## Al$_3$BC in P6$_3$/mmc
r2SCAN results
total spin moment: 0.00 μB/formula unit

## Na$_6$Li$_2$Hg in P4mm
r2SCAN results
total spin moment: 0.00 μB/formula unit

## Cu$_3$Sc$_2$(SeO$_3$)$_6$ in P2$_1$/c
r2SCAN+U results
total spin moment: 0.00 μB/formula unit

## La$_6$Co$_3$Ga in P2$_1$/m
r2SCAN results
total spin moment: 0.00 μB/formula unit

## AuBi2 in Pa-3
r2SCAN+rVV10 results
total spin moment: 0.00 μB/formula unit

## Pd3AgBi in P21/m
PBEsol results
total spin moment: 0.00 μB/formula unit

## Ba$_2$Ag$_4$O$_3$ in Cmcm
r2SCAN results
total spin moment: 0.00 μB/formula unit

## awaruite (Ni$_3$Fe)
PW91 results
total spin moment: 4.74 μB/formula unit

## CsAlSn2Te6 in P1
HSEsol results
total spin moment: 0.00 μB/formula unit

## α-Ca$_3$Al$_2$N$_4$
r2SCAN results
total spin moment: 0.00 μB/formula unit

## MnPdGa$_2$ in P4/mmm
PBEsol results
remark: other calculations of this phase find no net moment
total spin moment: 2.06 μB/formula unit

## Ca2FeRh3 in R-3m
N12 results
remark: not the ground state
total spin moment: 0.00 μB/formula unit

## Mg$_3$Mn$_2$HgS$_6$ in P3m1
vdW-DF results
remark: not the ground state
total spin moment: 10.00 μB/formula unit

## LaNbO$_4$ in P2/c
r2SCAN+rVV10 results
total spin moment: 0.00 μB/formula unit

## Ca$_2$MnF$_6$ in I4/mmm
r2SCAN+U results
total spin moment: 0.00 μB/formula unit

## CoAlSi in F$\bar{4}$3m
r2SCAN results
total spin moment: 0.00 μB/formula unit

## H2FeO2 in P-3m1
LDA+U results
remark: doubtful: the run may have ended in a false, metastable or unconverged electronic or spin state; other calculations of this phase find no net moment
total spin moment: 4.00 μB/formula unit

## PdAs2O6 in P-31m
r2SCAN results
total spin moment: 0.00 μB/formula unit

## BiVO$_3$ in P2$_1$/c
r2SCAN+U results
total spin moment: 0.00 μB/formula unit

## Fe$_8$CoRhPt$_2$ in C2/m
PBEsol results
remark: another spin order may be lower
total spin moment: 25.44 μB/formula unit

## Y$_3$Zr$_2$In$_3$ in P6$_3$/mcm
r2SCAN results
total spin moment: 3.39 μB/formula unit

## TiTa$_2$O$_7$ in I$\bar{4}$m2
r2SCAN results
total spin moment: 0.00 μB/formula unit

## Li$_4$Ag$_2$PoTe$_2$ in P$\bar{3}$m1
r2SCAN+D4 results
total spin moment: 0.00 μB/formula unit

## K$_2$NiTe$_2$ in Immm
r2SCAN+rVV10 results
total spin moment: 0.00 μB/formula unit

## NbPd15B8 in Cm
r2SCAN results
total spin moment: 0.00 μB/formula unit

## Sr$_6$Mn$_2$Rh$_3$O$_{15}$ in R32
r2SCAN results
remark: another spin order may be lower
total spin moment: 0.99 μB/formula unit

## LiBaMnO$_4$ in P6$_3$
PBE results
total spin moment: 0.00 μB/formula unit

## TbV4Fe8 in I4/mmm
r2SCAN results
remark: 4f moments left out
total spin moment: 11.06 μB/formula unit

## LaCrTeO$_6$ in P312
r2SCAN+U results
total spin moment: 0.00 μB/formula unit

## SrBi$_2$Mn$_2$O$_8$ in R$\bar{3}$
r2SCAN results
total spin moment: 0.00 μB/formula unit

## SmSbTe in P4/nmm
PBE results
remark: other calculations of this phase find no net moment
total spin moment: 5.39 μB/formula unit

## Co2PtCuAl2 in P-4m2
SCAN results
remark: another spin order may be lower
total spin moment: 3.92 μB/formula unit